{"compound": "glassy ZrHfLaOxNy (Zr:Hf:La = 84:10:6, O:N = 92:8)", "method": "r2SCAN+rVV10", "remark": "a learned potential made the glass", "material density [g/cc]": 5.89}
{"compound": "CaSnO3", "space_group": "Cmcm", "method": "r2SCAN meta-GGA", "hole Fröhlich coupling constant": 5.5, "Frohlich parameter (electron)": 1.5}
{"compound": "orthorhombic ZrK₂As₂", "space_group": "No. 72", "method": "r2SCAN+rVV10", "effective mass of electrons [m_0]": 1.90}
{"compound": "tetragonal Zn₅NiSc", "space_group": "No. 123", "method": "r2SCAN meta-GGA", "Sc 3d orbital occupancy per atom": 2.4, "occupied Sc 3d band centre relative to EF [eV]": -1.68, "Ni 3d orbital occupancy per atom": 9.1, "occupied Ni 3d band centre relative to EF [eV]": -1.78, "Zn 3d orbital occupancy per atom": 10, "occupied Zn 3d band centre relative to EF [eV]": -7.22}
{"compound": "orthorhombic HfO₂", "space_group": "No. 29", "system": "Fe at an interstitial site", "method": "r2SCAN with HSE06 band edges", "remark": "further charges may be stable", "(1+/0) thermodynamic transition level above the valence band edge [eV]": 4.27, "(1+/0) thermodynamic transition level below the conduction band edge [eV]": 1.81, "(0/1-) thermodynamic transition level above the valence band edge [eV]": 4.41, "(0/1-) thermodynamic transition level below the conduction band edge [eV]": 1.67, "(1-/2-) thermodynamic transition level above the valence band edge [eV]": 5.35, "(1-/2-) thermodynamic transition level below the conduction band edge [eV]": 0.74}
{"compound": "hexagonal Al₃RhTi₂", "space_group": "No. 194", "method": "r2SCAN with spin–orbit coupling", "MCA constant [MJ/m³]": 0.16, "anisotropy field [T]": 1.3, "dimensionless magnetic hardness (κ)": 1.42, "upper bound on (BH)_max [kJ/m³]": 20, "spin magnetization [T]": 0.32}
{"compound": "Si2Te3", "space_group": "R-3", "method": "rev-vdW-DF2", "D_calc [g/cc]": 4.52, "E_hull (compound itself excluded from the hull) [meV/atom]": -22, "expt.": "Si2Te3 (hexagonal, P-31c): density = 4.53 g/cm³ (X-ray)"}
{"compound": "monoclinic Pt₂La₆Se₃S", "space_group": "No. 12", "method": "r2SCAN+rVV10", "spectral position of the reflectivity minimum [nm]": 580, "reflectance at the dip [%]": 15}
{"compound": "orthorhombic Cd₃SSeTe", "space_group": "No. 44", "system": "(100) surface plane, film 4.4 angstroms in thickness", "method": "r2SCAN meta-GGA", "surface energy [J/m^2]": 0.29}
{"compound": "orthorhombic Ru₃CoMo₄W₂", "space_group": "No. 38", "method": "r2SCAN meta-GGA", "remark": "doubtful: the cell and its end members may not have kept one structure", "energy of mixing ΔE_mix (reference states: WMo₂Co₂ and WMo₂Ru₂, both in space group I4mm) [meV/atom]": -31.77}
{"compound": "half-Heusler BiPtSc", "system": "free holes", "method": "r2SCAN with spin–orbit coupling", "remark": "The undoped crystal's own electrons and holes change the coefficient by 10 μV/K or more up to 10¹⁹ per cm³ at 300 K, up to 10²⁰ at 600 K and up to 10²⁰ at 900 K, and the second set's often at heavier doping and lower temperature too. Those values, of which some even have their sign reversed, hang on the gap, and on giving electrons and holes the same relaxation time. HSE06 gives these bands no gap", "Seebeck coefficient (1e+18 cm⁻³ doping, 600 K) [uV/K]": 5, "Seebeck coefficient (1e+19 cm⁻³ doping, 600 K) [uV/K]": 42, "Seebeck coefficient (1e+20 cm⁻³ doping, 600 K) [uV/K]": 123, "Seebeck coefficient (1e+21 cm⁻³ doping, 600 K) [uV/K]": 50}
{"compound": "SrMg2Sn4", "space_group": "C2/c", "method": "r2SCAN meta-GGA", "remark": "metallic, and in good metals electrons carry most of the heat", "K/μ": 3.64, "longitudinal elastic wave velocity (vl) [km/s]": 3.29, "transverse sound velocity [km/s]": 1.48, "mean sound velocity vm [km/s]": 1.66, "θ_Debye [K]": 164, "minimal lattice thermal conductivity (k_min) [W/m-K]": 0.38}
{"compound": "tetragonal Cu₂Sc₃", "space_group": "No. 123", "method": "r2SCAN meta-GGA", "shear modulus of elasticity [GPa]": 42.7, "Young modulus [GPa]": 109, "Poisson's ratio ν": 0.28, "D_calc [g/cc]": 4.67, "bulk modulus under hydrostatic loading [GPa]": 81.6, "universal elastic anisotropy index": 0.08}
{"compound": "orthorhombic Cs₂Te", "space_group": "No. 62", "method": "DFT (PBEsol)", "atomic volume [Å³/atom]": 50.2}
{"compound": "rhombohedral Al₆AuBa₂Si₄", "space_group": "No. 166", "method": "r2SCAN meta-GGA", "bare conduction-electron plasma energy Ep [eV]": 2.25, "minimum unscreened ħω_p over polarizations [eV]": 1.53, "lowest volume plasmon energy Ep [eV]": 12.58, "fraction of incident sunlight absorbed by an opaque specimen [%]": 57, "visible light transmission (VLT) through a 10 nm film [%]": 29, "bandwidth of hyperbolic dispersion [eV]": 0.00}
{"compound": "Pbcn V2C(010) on I-42d CuGaSe2(101)", "method": "r2SCAN+rVV10", "shortest film–substrate distance [Å]": 1.96, "interface dipole barrier [eV]": -0.80}